First-principles data

Within r2SCAN, tetragonal AuCa2Ga7 (P4mm, No. 99) is found to have an energy above hull of 0.0 meV/atom, a cohesive energy of 3.24 eV/atom, a states at Fermi level of 0.21 per eV per atom, an unenhanced Sommerfeld coefficient of 4.8 mJ/(mol K²), a density of 6.44 g/cm³ and a formation energy with spin-orbit coupling of -0.506 eV/atom.

hexagonal NbNi6Ti (P-6m2, No. 187) was studied in r2SCAN, where its energy above hull equals 16 meV/atom, its cohesive energy equals 5.24 eV/atom, its states at Fermi level equals 0.52 per eV per atom, its unenhanced Sommerfeld coefficient equals 9.92 mJ/(mol K²) and its density equals 8.72 g/cm³.

monoclinic AgCl5HgTl (C2/c, No. 15) was studied in r²SCAN+rVV10, where its energy above hull equals 84 meV/atom, its cohesive energy equals 2.40 eV/atom, its states at Fermi level equals 0.11 per eV per atom, its unenhanced Sommerfeld coefficient equals 2.16 mJ/(mol K²), its density equals 5.13 g/cm³ and its formation energy with spin-orbit coupling equals -0.777 eV/atom.

CePt2In (P63/mmc) was studied in r2SCAN, where its energy above hull equals 0.0 meV/atom, its cohesive energy equals 5.43 eV/atom, its states at Fermi level equals 1.14 per eV per atom, its unenhanced Sommerfeld coefficient equals 10.76 mJ/(mol K²), its density equals 12.61 g/cm³ and its formation energy with spin-orbit coupling equals -0.967 eV/atom.